First-principles data

crystal	symmetry	theory	clamped-ion permittivity ε∞ used for AMSET transport calculations
Cu2HgSiSe2S2	#5	perturbation theory (r2SCAN)	9.6